{"formula": "WMo2", "sg": "No. 69", "xc": "PET-OMAD-S (machine-learned potential)", "lowest zone-center optical phonon frequency (negative if imaginary) [cm-1]": 131.1, "mean linear thermal expansivity at 300 K [ppm/K]": 5.274, "Grüneisen parameter at 300 K": 1.710, "isobaric heat capacity at 300 K [J/(mol K)]": 70.77, "absolute entropy at 298.15 K [J/(mol K)]": 91.11}
{"formula": "C0.45H0.45B0.1 glass (density 2.194 g/cm³)", "xc": "r²SCAN+rVV10", "remark": "a learned potential made the glass; the glass is under strong stress", "vibrational entropy at 300 K [k_B per atom]": 0.490, "zero-point energy per atom [meV per atom]": 234}
{"formula": "NpRu2RhB2", "sg": "No. 65", "xc": "r²SCAN", "E above hull [meV per atom]": 0.0, "cohesive energy of the solid [eV/atom]": 6.39, "density of states at the Fermi level [per eV per atom]": 0.52, "band-structure Sommerfeld coefficient γ_band [mJ/(mol K²)]": 7.26, "density [g cm⁻³]": 11.93, "formation energy E_f calculated with spin–orbit coupling (SOC) [eV/atom]": -0.584}
{"formula": "La12YIn3", "sg": "No. 123", "xc": "r²SCAN", "E above hull [meV per atom]": 18, "cohesive energy of the solid [eV/atom]": 3.93, "density of states at the Fermi level [per eV per atom]": 1.18, "band-structure Sommerfeld coefficient γ_band [mJ/(mol K²)]": 44.5, "density [g cm⁻³]": 6.43}